{"compound": "NaNbO₂", "space_group": "P6₃/mmc", "method": "GGA-PBEsol", "cell volume (8 atoms) [Å³]": 86.56}
{"compound": "CaCl₄Sn", "space_group": "C2/m", "method": "r2SCAN+rVV10", "cell volume V (12 atoms) [Å³]": 342.7}
{"compound": "MgYPdRh", "space_group": "F-43m", "method": "PET-OMAD-S (machine-learned potential)", "volume of the unit cell [Å³]": 282.3, "number of formula units Z": 4}
{"compound": "AuCu₂Ni", "space_group": "P2/m", "method": "PET-OMat-S (machine-learned potential)", "unit cell volume (8 atoms) [Å³]": 105.5}
{"compound": "As₂FMn₂Rb₃", "space_group": "I4/mmm", "method": "GGA-PBE", "volume of the unit cell (16 atoms) [Å³]": 430.1}
{"compound": "GaNbO₃", "space_group": "P2₁/c", "method": "r²SCAN", "unit cell volume (Z = 8) [Å³]": 526.8}
{"compound": "AsMo₂Ni", "space_group": "P2₁/m", "method": "GGA-PBEsol", "conventional cell volume (8 atoms) [Å³]": 110.5}
{"compound": "BaI₂", "space_group": "P6̄2m", "method": "PBE+D3(BJ)", "cell volume [Å³]": 367.0, "number of atoms in the cell": 9}
{"compound": "AcClO", "space_group": "P4/nmm", "method": "r²SCAN", "unit-cell volume [Å³]": 129.4, "number of formula units Z": 2, "volume per atom [Å³]": 21.57}
{"compound": "Cd₅Hg₂Te₇", "space_group": "R3m", "method": "SevenNet-l3i5 (machine-learned potential)", "unit cell volume (hexagonal axes, 42 atoms) [Å³]": 1535}
{"compound": "Zn₅Zr", "space_group": "P2/m", "method": "HSE", "cell volume (6 atoms) [Å³]": 97.08}
{"compound": "B19 CuNiTi₂", "space_group": "Pmm2", "method": "r²SCAN", "conventional cell volume (4 atoms) [Å³]": 54.72}
{"compound": "PbY2TiTa2O12", "space_group": "P21", "method": "r²SCAN", "unit-cell volume (36 atoms) [Å³]": 441.7, "volume per atom [Å³]": 12.27}
{"compound": "In₃Mg", "space_group": "Pm3̄m", "method": "r²SCAN", "unit cell volume (4 atoms) [Å³]": 97.16}
{"compound": "Zr6CBi", "space_group": "R-3", "method": "DFT-LDA", "unit cell volume (hexagonal axes, Z = 3) [Å³]": 485.1}
{"compound": "Bi₂O₆Sr", "space_group": "P3̄1m", "method": "SevenNet-l3i5 (machine-learned potential)", "unit-cell volume (Z = 1) [Å³]": 150.6}
{"compound": "Ba₃IrO₇", "space_group": "P4/mbm", "method": "SevenNet-0 (machine-learned potential)", "unit cell volume (Z = 2) [Å³]": 358.3, "volume per atom [Å³]": 16.28}
{"compound": "Mo3W", "space_group": "Fm-3m", "method": "HSE", "unit cell volume [Å³]": 248.3, "number of formula units Z": 4}
{"compound": "CsKSc2O4", "space_group": "Pm", "method": "r²SCAN", "unit cell volume [Å³]": 120.3, "number of formula units Z": 1, "volume per atom [Å³]": 15.04}
{"compound": "CTh", "space_group": "P6₃/mmc", "method": "r²SCAN", "volume of the unit cell [Å³]": 229.9, "number of atoms in the cell": 12}
{"compound": "Ni₂Ta", "space_group": "P6/mmm", "method": "r2SCAN+rVV10", "conventional cell volume [Å³]": 38.34, "number of atoms in the cell": 3}
{"compound": "PdPtTa₁₀", "space_group": "C2/m", "method": "HSE", "cell volume [Å³]": 417.6, "number of formula units Z": 2}
{"compound": "fcc Mg", "method": "GGA-PBEsol", "remark": "doubtful", "cell volume V [Å³]": 90.28, "number of atoms in the cell": 4}
{"compound": "MnTiV", "space_group": "Imma", "method": "r²SCAN", "conventional cell volume [Å³]": 172.6, "number of formula units Z": 4}
{"compound": "HfN₂Nb", "space_group": "C2", "method": "r²SCAN", "unit cell volume [Å³]": 357.7, "number of atoms in the cell": 32}
{"compound": "Al₂AsGa₄N₂P₃", "space_group": "P1", "method": "r²SCAN", "conventional cell volume [Å³]": 206.2, "number of atoms in the cell": 12}
{"compound": "Rb2CdSn", "space_group": "Cmcm", "method": "SG4", "unit cell volume (16 atoms) [Å³]": 649.8, "volume per atom [Å³]": 40.61}
{"compound": "NiPt₂Ru", "space_group": "P4/mmm", "method": "PET-OMAD-S (machine-learned potential)", "unit cell volume [Å³]": 54.03, "number of formula units Z": 1}
{"compound": "CuPdPtSc", "space_group": "Pmmm", "method": "GGA-PBEsol", "unit cell volume (Z = 1) [Å³]": 58.86}
{"compound": "Ag₃AuHf₂", "space_group": "P4mm", "method": "r²SCAN", "cell volume V (Z = 1) [Å³]": 110.2, "volume per atom [Å³]": 18.36}
{"compound": "MgZn2S3", "space_group": "Pmn21", "method": "GGA-PBEsol", "volume of the conventional unit cell [Å³]": 243.2, "number of formula units Z": 2}
{"compound": "Br₄ILiO₄W₂", "space_group": "P1̄", "method": "r2SCAN+rVV10", "unit cell volume (48 atoms) [Å³]": 1095, "volume per atom [Å³]": 22.82}